Computed values

| Crystal | Symmetry | System | Functional | Work function Φ [eV] |
|---|---|---|---|---|
| InCu$_2$Tm$_2$ (201) | P4/mbm, no. 127 | Cu-terminated, with Tm beneath | r2SCAN | 3.58 |
| CuFeTiSb (110) | F$\bar{4}$3m, no. 216 | - | r2SCAN | 4.38 |
| PrNi4B | P6/mmm | (0001) surface, ending in 3 Ni over PrB2 | r2SCAN | 4.87 |
| SnNb$_2$B (10$\bar{1}$0) | P6$_3$/mmc, no. 194 | - | PBEsol | 4.19 |
| ThFe5 | P6/mmm | (10-11) surface, ending in half a plane of Fe over ThFe2 | r2SCAN | 3.55 |
| Ti3CO3 | P21/m | (10-1) surface, ending in O over O and 3 Ti | r2SCAN | 4.20 |
| Ti2RuSi2 | - | (100) film, about 9 Å thick (on the ordered crystal's own axes), with V for the outermost Ti | HISS | 4.80 |
| Ag$_2$AuPt (010) | C2/m, no. 12 | 7.1 Å film | LDA | 4.88 |
| LaPtGa2Al4 | P4/mmm | (001) surface, ending in half a plane of La over Ga | r2SCAN | 3.16 |
| MnB$_4$ (100) | Pnnm, no. 58 | B-terminated, with B and B beneath | r2SCAN | 5.00 |
| AgSe (21$\bar{3}$0) | P6$_3$mc, no. 186 | - | r2SCAN | 5.48 |
| La$_3$Si$_4$ (001) | Immm, no. 71 | - | r2SCAN | 2.32 |